First-principles data

nickel monogermanide (0 0 1) (NiGe) (P4/nmm, no. 129), 14.4 Å thin film by PBEsol+DMFT → electronic specific-heat coefficient γ 4.204 mJ/(mol K²)
C4 Nb1 Ta4 (0 0 1) (I4/m, no. 87), 4.4 Å thin film by PBEsol+DMFT → electronic specific-heat coefficient γ 11.763 mJ/(mol K²)
Co2 Ir1 Ni1 (11-20) (P-6m2, no. 187), 3.9 Å thin film by PBEsol+DMFT → electronic specific-heat coefficient γ 153.24 mJ/(mol K²)
Co3 Ru5 (Im-3m, no. 229) by PBEsol+DMFT → electronic specific-heat coefficient γ 192.96 mJ/(mol K²)
Al6 Co1 Cu2 Ir1 (P3m1, no. 156), +6.75% shear deformation between [0001] and [1-100] by PBEsol+DMFT → electronic specific-heat coefficient γ 5.90 mJ/(mol K²)
Co4 Ga1 Y1 (F-43m, no. 216), uniaxially strained by -2% along [001] by PBEsol+DMFT → electronic specific-heat coefficient γ 85.56 mJ/(mol K²)
Mn3Fe9NiPt2 (Cm) by PBEsol+DMFT → electronic specific-heat coefficient γ 223.8 mJ/(mol K²)
Ni5AuSn6 (R-3), -2.25% biaxial strain in the (0001) plane by PBEsol+DMFT → electronic specific-heat coefficient γ 15.47 mJ/(mol K²)
Co1 N2 Ti4 Zn1 (Amm2, no. 38) by PBEsol+DMFT → electronic specific-heat coefficient γ 16.288 mJ/(mol K²)
S1 Ta1 Te3 Ti1 (P3m1, no. 156), with the lattice vectors of ZrTaSTe3 by PBEsol+DMFT → electronic specific-heat coefficient γ 11.442 mJ/(mol K²)
TiCuZn (P4mm), on the lattice of TiRhZn by PBEsol+DMFT → electronic specific-heat coefficient γ 11.373 mJ/(mol K²)
Co1 Ni3 Pt2 (P3m1, no. 156) by PBEsol+DMFT → electronic specific-heat coefficient γ 101.70 mJ/(mol K²)